r2SCAN+U+rVV10 shifted to the HSE06 gap predicts that Fe2LiKBr8 in P-3, no. 147 has a refractive index at 589 nm (E ⊥ c) of 2.06 and an index of refraction along c at a wavelength of 589 nm of 2.05.

r2SCAN+rVV10 shifted to the HSE06 gap predicts that CSO3ClF3 in P21/c has a refractive index at 589 nm at 28° to the c axis of 1.52, a refractive index n along [010] at λ = 589 nm of 1.55 and a refractive index at 589 nm in a direction 50° from the a axis of 1.62.

r2SCAN shifted to the HSE06 gap predicts that LiGeNbO5 in Pnma, no. 62 has a n (E ∥ a, λ = 589 nm) of 1.99, a refractive index n along [010] at λ = 589 nm of 1.91 and an index of refraction along c at a wavelength of 589 nm of 1.93.

r2SCAN+rVV10 shifted to the HSE06 gap gives CaBa4Se5 in R-3m, no. 166 a refractive index at 589 nm (E ⊥ c) of 2.33 and an index of refraction along c at a wavelength of 589 nm of 2.34.

r2SCAN+U shifted to the HSE06 gap gives YCrSeO6 in P-31c a refractive index at 589 nm (E ⊥ c) of 2.06 and an index of refraction along c at a wavelength of 589 nm of 1.95.